compound & symmetry & system & theory & result \\
\hline
ordered Hf$_{0.5}$Ti$_{0.5}$N & No. 123 & - & Ziman's formula (on r2SCAN's electron-phonon coupling, with PBEsol's spin-orbit correction) & phonon-limited TCR at 300 K (r2SCAN, including any SOC correction) 0.392 % per K \\
SrPd$_{2}$P & No. 62 & - & DFT-r2SCAN & N(E$_{F}$) 0.44 per eV per atom \\
Li$_{2}$MnI$_{5}$ & No. 8 & - & DFT-HSE06 & maximum absolute local magnetic moment on Mn (atomic-sphere integration) 4.23 μB \\
Ni4Sn3Sb & Pmm2 & (010) surface, ending in 2 Ni over SnSb and, on the other side, ending in 2 Sn over 2 Ni & DFT-r2SCAN & γ$_{avg}$ 1.77 J m-2; mean direction-averaged surface stress (tensile positive) 0.3 N/m \\